Formula	Symmetry	Theory	Result
Cr2RhTe6	P-31m	r2SCAN+rVV10	absolute local spin moment on Cr including SOC 3.03 μB
KBaPuO4	I4mm	r²SCAN	absolute local spin moment on Pu including SOC 2.54 μB
SrTaF6	R-3m	r²SCAN	absolute local spin moment on Ta including SOC 0.38 μB
Rb2Mn2USe6	C2/m	r2SCAN+rVV10	absolute local spin moment on Mn including SOC 4.15 μB; absolute local spin moment on U including SOC 1.33 μB; spin contribution to the total magnetic moment with SOC 9.92 μB per formula unit
Li2YbVF8	I-4	r2SCAN+U	absolute local spin moment on Yb including SOC 0.84 μB; absolute local spin moment on V including SOC 1.61 μB; spin contribution to the total magnetic moment with SOC 1.12 μB per formula unit
K5UO5	C2/m	r2SCAN+U	absolute local spin moment on U including SOC 0.83 μB
Pu3Ga	Pm-3m	r²SCAN	absolute local spin moment on Pu including SOC 5.18 μB; absolute local spin moment on Ga including SOC 0.23 μB; spin contribution to the total magnetic moment with SOC 16.92 μB per formula unit
Cs3YbBr6	P42/m	r2SCAN+rVV10	absolute local spin moment on Yb including SOC 0.74 μB
KTl3Pu2Se6	C2/m	r2SCAN+rVV10	absolute local spin moment on Pu including SOC 4.09 μB
RaYbAgS3	C2/m	r²SCAN	absolute local spin moment on Yb including SOC 0.55 μB; spin contribution to the total magnetic moment with SOC 0.86 μB per formula unit
Rb2Sc2PaTe6	C2/m	r2SCAN+rVV10	absolute local spin moment on Pa including SOC 0.95 μB; spin contribution to the total magnetic moment with SOC 0.93 μB per formula unit
SrMnBi2	I4/mmm	r2SCAN+rVV10	absolute local spin moment on Mn including SOC 4.26 μB
U4Ru7Ge6	Im-3m	r²SCAN	absolute local spin moment on U including SOC 1.61 μB; absolute local spin moment on Ru including SOC 0.30 μB; spin contribution to the total magnetic moment with SOC 5.64 μB per formula unit
Ti2WO6	P-31m	r²SCAN	absolute local spin moment on Ti including SOC 0.37 μB; absolute local spin moment on W including SOC 0.53 μB; spin contribution to the total magnetic moment with SOC 1.97 μB per formula unit
FrAmPo2	R-3m	r2SCAN+rVV10	absolute local spin moment on Am including SOC 6.17 μB; absolute local spin moment on Po including SOC 0.11 μB
Li2MgPaTe4	P2/m	r2SCAN+rVV10	absolute local spin moment on Pa including SOC 0.80 μB
PuIBrF	R3m	r2SCAN+rVV10	absolute local spin moment on Pu including SOC 4.31 μB; spin contribution to the total magnetic moment with SOC 4.84 μB per formula unit
CeCdSn2	P4/mmm	r²SCAN	absolute local spin moment on Ce including SOC 0.89 μB
TlBiCoF6	P3	r2SCAN+U	absolute local spin moment on Co including SOC 2.63 μB; spin contribution to the total magnetic moment with SOC 3.00 μB per formula unit
Hf3Mn2Al6	Pmmn	r²SCAN	absolute local spin moment on Hf including SOC 0.15 μB; absolute local spin moment on Mn including SOC 2.97 μB
Rb2WBr2Cl4	I4/mmm	r2SCAN+U+rVV10	absolute local spin moment on W including SOC 1.22 μB
ZnUF6	C2/m	r2SCAN+U	absolute local spin moment on U including SOC 1.57 μB; spin contribution to the total magnetic moment with SOC 1.90 μB per formula unit
Au2ReCl8	P-1	r2SCAN+rVV10	absolute local spin moment on Au including SOC 0.16 μB; absolute local spin moment on Re including SOC 1.14 μB; spin contribution to the total magnetic moment with SOC 1.36 μB per formula unit
Pb2MnF11	Ibam	r²SCAN	absolute local spin moment on Mn including SOC 3.19 μB
CuNpCl6	C2/m	r2SCAN+rVV10	absolute local spin moment on Cu including SOC 0.55 μB; absolute local spin moment on Np including SOC 2.66 μB; spin contribution to the total magnetic moment with SOC 1.88 μB per formula unit
AlOsO4	I41md	r²SCAN	absolute local spin moment on Os including SOC 1.14 μB
Cu2PdSnS4	I-42m	r²SCAN	absolute local spin moment on Pd including SOC 0.20 μB; spin contribution to the total magnetic moment with SOC 0.57 μB per formula unit
GaVI4	P2/m	r2SCAN+U+rVV10	absolute local spin moment on Ga including SOC 0.22 μB; absolute local spin moment on V including SOC 2.60 μB
MnCuAu4	C2/m	r²SCAN	absolute local spin moment on Mn including SOC 4.20 μB
VMnRuIr	F-43m	r²SCAN	absolute local spin moment on Mn including SOC 3.77 μB
PdPaI6	C2/m	r2SCAN+rVV10	absolute local spin moment on Pd including SOC 0.39 μB
Ra2MnWO6	Fm-3m	r2SCAN+U	absolute local spin moment on Mn including SOC 4.30 μB